Calculated properties

- Mg3MoPt12 (space group P4/mmm): DFT-r2SCAN magnitude of the Mo spin magnetic moment with spin-orbit coupling 0.45 μ_B
- Ni3PtSi4 (space group P21/m, no. 11): DFT-r2SCAN atomic volume 12.7 Å3/atom
- SrWN3 (space group C2/m, no. 12), 300 K: DFT-r2SCAN phonon thermal conductivity along the a axis 5.3 W/m-K, b-direction phonon thermal conductivity k_ph 11 W/m-K, c-axis lattice thermal conductivity 7.7 W/m-K
- Au2AgSn4 (space group R-3m): DFT-r2SCAN heat of formation -0.04 eV/atom
- Au2InSn3 (space group Ibam, no. 72): DFT-r2SCAN electric field gradient V_zz at In -25.8 ×10²¹ V/m², quadrupole asymmetry parameter for indium 0.27, absolute value of eQV_zz/h at the indium nucleus 482 MHz, highest zero-field quadrupole resonance frequency of the In nuclei 79.8 MHz
- CsLiCN2 (space group P2/c, no. 13), point defect V_Cs, defect formation energy minimized over growth conditions: r²SCAN with HSE06 band edges (remark: further charges may be stable) energy of formation for net charge 0 with the electron chemical potential at the VBM 1.82 eV, energy of formation for net charge -1 with the electron chemical potential at the VBM 2.56 eV
- SnGe6Si (space group I-4), +2% biaxial strain in the (001) plane: DFT-r2SCAN ε_⊥ (normal to the (001) plane) -1.482 %
- TiB (space group Pnma), at 300 K: DFT-r2SCAN median mean free path (MFP) of heat-conducting phonons 250 nm, median group velocity of heat-carrying phonons 5.9 km s⁻¹, median lifetime of heat-carrying phonons 45 ps